Simulation summary

PET-MAD-S 1.6 (machine-learned potential) gives TaNb3C2P2 (P3m1) a formation energy of -0.91 eV per atom.

PBEsol+DMFT at 600 K with a fixed double counting gives the thorium cobalt silicide Th3CoSi2 (Pnma) a magnetic ions' share of the states at the poorer edge of the gap by DMFT, taken as 0 if there is no gap or a wide band sets it of 0.00 %.